Calculated properties

formula  space group  method  result
Sr<sub>3</sub>ReO<sub>6</sub>  P2<sub>1</sub>/c  r²SCAN  E above hull 24 meV per atom; E<sub>coh</sub> 5.68 eV/atom; density of states at the Fermi level 0.09 per eV per atom; band value of the electronic specific heat coefficient 2.1 mJ/(mol K²); mass density 6.17 g/cm^3; SOC-corrected formation energy -2.679 eV/atom
YbSi<sub>3</sub>  I4/mmm  r²SCAN  E above hull 111 meV per atom; E<sub>coh</sub> 4.31 eV/atom; density of states at the Fermi level 0.56 per eV per atom; band value of the electronic specific heat coefficient 5.24 mJ/(mol K²); mass density 6.28 g/cm^3; SOC-corrected formation energy -0.317 eV/atom
Pt<sub>5</sub>Cu<sub>7</sub>  C222  r²SCAN  E above hull 24 meV per atom; E<sub>coh</sub> 4.79 eV/atom; density of states at the Fermi level 0.33 per eV per atom; band value of the electronic specific heat coefficient 9.5 mJ/(mol K²); mass density 14.77 g/cm^3; SOC-corrected formation energy -0.143 eV/atom
GdZnGe  P6<sub>3</sub>/mmc  r²SCAN  E above hull 0.0 meV per atom; E<sub>coh</sub> 3.87 eV/atom; density of states at the Fermi level 0.19 per eV per atom; band value of the electronic specific heat coefficient 1.38 mJ/(mol K²); mass density 7.94 g/cm^3
La4RuPt  C2/c  r²SCAN  E above hull 41 meV per atom; E<sub>coh</sub> 5.19 eV/atom; density of states at the Fermi level 0.93 per eV per atom; band value of the electronic specific heat coefficient 13.20 mJ/(mol K²); mass density 7.35 g/cm^3; SOC-corrected formation energy -0.565 eV/atom
V<sub>5</sub>CrGa<sub>2</sub>  I4/mmm  r²SCAN  E above hull 74 meV per atom; E<sub>coh</sub> 4.24 eV/atom; density of states at the Fermi level 0.57 per eV per atom; band value of the electronic specific heat coefficient 10.80 mJ/(mol K²); mass density 6.94 g/cm^3
Pt<sub>2</sub>CuZn<sub>8</sub>  Immm  r²SCAN  E above hull 48 meV per atom; E<sub>coh</sub> 2.76 eV/atom; density of states at the Fermi level 0.25 per eV per atom; band value of the electronic specific heat coefficient 6.4 mJ/(mol K²); mass density 10.26 g/cm^3; SOC-corrected formation energy -0.294 eV/atom
Mg<sub>2</sub>NiRh  Fm-3m  r²SCAN  E above hull 21 meV per atom; E<sub>coh</sub> 3.70 eV/atom; density of states at the Fermi level 0.43 per eV per atom; band value of the electronic specific heat coefficient 4.08 mJ/(mol K²); mass density 6.15 g/cm^3
CaCu<sub>2</sub>BS<sub>4</sub>  I-42m  r²SCAN  E above hull 36 meV per atom; E<sub>coh</sub> 4.38 eV/atom; density of states at the Fermi level 0.48 per eV per atom; band value of the electronic specific heat coefficient 9.04 mJ/(mol K²); mass density 3.82 g/cm^3
Ho<sub>4</sub>Ni<sub>2</sub>InGe<sub>4</sub>  C2/m  r²SCAN  E above hull 0.0 meV per atom; density of states at the Fermi level 0.29 per eV per atom; band value of the electronic specific heat coefficient 7.4 mJ/(mol K²); mass density 9.20 g/cm^3
TiPdZn  I4mm  r²SCAN  E above hull 28 meV per atom; E<sub>coh</sub> 3.91 eV/atom; density of states at the Fermi level 0.46 per eV per atom; band value of the electronic specific heat coefficient 3.21 mJ/(mol K²); mass density 8.15 g/cm^3
Hf4Ni3Ir  Pmm2  r²SCAN  E above hull 12 meV per atom; E<sub>coh</sub> 6.44 eV/atom; density of states at the Fermi level 0.62 per eV per atom; band value of the electronic specific heat coefficient 11.76 mJ/(mol K²); mass density 13.56 g/cm^3; SOC-corrected formation energy -0.636 eV/atom